Simulation summary

r2SCAN+U gives the (001) BaCrP2O7 surface in No. 2 (terminated by BaO over PO2) an out-of-plane displacement of outer oxygen atoms (positive away from the slab centre) of 0.13 Å and an out-of-plane displacement of outer barium atoms (positive away from the slab centre) of -0.50 Å. r2SCAN+U predicts that CeNi(BO3)2 in No. 148 has a density of 4.95 g cm⁻³ and a formation energy with respect to competing phases of 29 meV/atom.